Calculated properties

[HSE06 hybrid DFT] F6Li2V (P42/mnm): electronic contribution to the dielectric constant = 2.35, RI = 1.53, birefringence = 0.015, normal-incidence reflectivity from ε∞ = 0.044, electronic dipole polarizability = 6.90 Å³ per formula unit
[r2SCAN + SOC] Ca3ScNi8 (R3m): magnetic anisotropy energy (MAE) = -0.0005 meV per magnetic atom, spin magnetisation = 0.09 T
[r2SCAN+rVV10] Br4I2Rb2Sn (I4/m): B/G ratio = 2.51, longitudinal acoustic velocity = 2.26 km s⁻¹, shear wave velocity = 1.15 km s⁻¹, vm = 1.29 km s⁻¹, characteristic Debye temperature Θ = 116 K, amorphous limit of the lattice thermal conductivity = 0.23 W/mK
[r2SCAN+rVV10] InSb2Se (Pm): mean atomic volume = 28.5 Å^3/atom
[r2SCAN meta-GGA] Nd2Zn6Ge3 (P-62m): shear modulus G = 58 GPa, Young's modulus (Y) = 142 GPa
[r2SCAN+rVV10] monolayer PtTeSe stacked on monolayer MoO3 (remark: unreliable, as it has next to no gap): E_bind = 11.2 meV Å⁻², vertical distance between the layers = 2.99 Å, interface dipole energy = -1.14 eV
[r2SCAN+rVV10] GeO (Imm2), 2D slab, 1L: computed smallest valence-to-conduction band gap at the same k-point = 3.345 eV
[r2SCAN+rVV10] amorphous As19P15Sb10Te56 (remark: a learned potential made the glass): mass per unit volume = 5.321 g/cm³, Young's modulus (Y) = 19.551 GPa, average coordination number Z = 2.553, average distance between bonded atoms = 2.668 Å, ΔEf = 0.104 eV/atom